DFT results

compound & symmetry & method & result \\
\hline
NbRu₅Ge₄ & P4/mmm & PBEsol & volume of the conventional unit cell 138.4 Å³; number of formula units Z 1 \\
Ho₃Ni₆Ga₂ & Im3̄m & r2SCAN & cell volume V (44 atoms) 679.8 Å³ \\
Y₃Se₄ & Cmmm & r2SCAN & conventional cell volume 377.9 Å³; number of formula units Z 2 \\
InSc₂AlN₄ & P3m1 & MACE-MPA-0 (machine-learned potential) & unit-cell volume 110.8 Å³; number of formula units Z 1 \\
InScO₃ & C2/m & LDA & unit-cell volume (Z = 4) 245.6 Å³; volume per atom 12.28 Å³ \\
VWRuC & P-6m2 & PBEsol & unit cell volume 95.42 Å³; number of formula units Z 2 \\
Sr₃NiFeO₇ & I4mm & r2SCAN & volume of the conventional unit cell (Z = 2) 289.4 Å³ \\
TaNbW₂C₄ & P2/m & PET-OMat-S (machine-learned potential) & cell volume V 87.17 Å³; number of formula units Z 1; volume per atom 10.90 Å³ \\
elpasolite Cs₂KCrF₆ & - & r²SCAN+U & unit-cell volume 727.2 Å³; number of formula units Z 4 \\
Cr₂Pt & Fd3̄m & AM05 & volume of the unit cell (24 atoms) 294.6 Å³; volume per atom 12.28 Å³ \\
Cs2AuAs & Cmcm & PBEsol & unit-cell volume 560.5 Å³; number of formula units Z 4 \\
PdGeS₂Se & C2/m & r²SCAN+rVV10 & cell volume V (Z = 4) 447.9 Å³ \\